Calculated properties

With PBEsol, we obtain for Ta3NbO10 (space group Pm) a unit-cell volume of 193.4 Å³ and a number of atoms in the cell of 14.
Calculations on CoNiCu2 (space group I-4m2) with HSE06 (remark: doubtful: the cells may be in different spin or electronic states, so their differences needn't come from the stated change) yield a volume of the conventional unit cell of 97.11 Å³ and a number of formula units Z of 2.
With PBEsol, we obtain for BaCaMg4Sb4 (space group P2/m) a volume of the conventional unit cell (10 atoms) of 297.3 Å³.
Calculations on CdGeFe4O8 (space group F-43m) with MACE-MPA-0 (machine-learned potential) yield a volume of the unit cell (Z = 4) of 663.4 Å³.
Calculations on Sr3Mg4Ga4 (space group Immm) with r2SCAN yield a conventional cell volume of 583.2 Å³ and a number of formula units Z of 2.
Calculations on Te3SeO8 (space group Pm) with HSE06+D3(BJ) yield a unit cell volume of 176.8 Å³ and a number of atoms in the cell of 12.
Calculations on LiTaO3 (lithium metatantalate) (space group Pnma) with r2SCAN yield a unit cell volume of 202.8 Å³, a number of formula units Z of 4 and a volume per atom of 10.14 Å³.
Calculations on CaCdSn6S8 (space group P-42m) with r2SCAN yield a cell volume of 519.8 Å³ and a number of formula units Z of 1.
Calculations on ZrTa2Ge2Si4 (space group C222) with r2SCAN yield a conventional cell volume (Z = 2) of 280.2 Å³ and a volume per atom of 15.57 Å³.
With r2SCAN, we obtain for LaTiRh2Al (space group I-4m2) a unit cell volume of 192.6 Å³, a number of atoms in the cell of 10 and a volume per atom of 19.26 Å³.
With PBE, we obtain for Mg4SSeTe2 (space group P4mm) a conventional cell volume of 186.2 Å³ and a number of formula units Z of 1.
Calculations on Lu5CSe4 (space group I4/m) with r2SCAN yield a unit cell volume of 416.8 Å³, a number of atoms in the cell of 20 and a volume per atom of 20.84 Å³.
Calculations on KZnMnF6 (space group Imma) with PBE+U yield a conventional cell volume (36 atoms) of 574.2 Å³.
With r²SCAN+rVV10, we obtain for Cd2In2Se5 (space group R3m) a volume of the unit cell (hexagonal axes, 27 atoms) of 747.9 Å³.
With LDA, we obtain for SrVZnF6 (space group P312) a unit cell volume (9 atoms) of 122.6 Å³.
Calculations on Sb8Se3S9 (space group P-1) with r²SCAN+rVV10 yield a cell volume V (40 atoms) of 1015 Å³ and a volume per atom of 25.37 Å³.
Calculations on OsPAs (space group Pmn2_1) with PBE yield a volume of the conventional unit cell of 96.86 Å³ and a number of formula units Z of 2.
With MACE-MPA-0 (machine-learned potential), we obtain for Mg2LaBiO6 (space group R3) a unit cell volume (hexagonal axes, 30 atoms) of 393.7 Å³.
With PBEsol, we obtain for CdAs2 (cadmium diarsenide) (space group I4_122) a unit cell volume of 294.9 Å³, a number of formula units Z of 4 and a volume per atom of 24.58 Å³.
With r2SCAN, we obtain for Ti2TaO (space group R-3m) a unit cell volume (hexagonal axes) of 165.4 Å³ and a number of atoms in the cell of 12.
Calculations on Sn2TeS (space group Pmn2_1) with r2SCAN yield a unit cell volume of 238.7 Å³, a number of atoms in the cell of 8 and a volume per atom of 29.84 Å³.
With LDA, we obtain for VP4 (vanadium tetraphosphide) (space group C2/m) a unit cell volume of 149.7 Å³, a number of atoms in the cell of 10 and a volume per atom of 14.97 Å³.
Calculations on In2Al4N3Sb3 (space group P3m1) with PBEsol yield a conventional cell volume of 223.3 Å³ and a number of atoms in the cell of 12.
With PBE+D3(BJ), we obtain for Bi2Sb4Se2Te7 (space group C2/m) a conventional cell volume of 930.3 Å³ and a number of atoms in the cell of 30.